DFT results

Q: What does r²SCAN give for tetragonal MnAuZn2 (I-4m2, #119)?
A: The unit cell volume is 120.4 Å³ and the number of formula units Z is 2.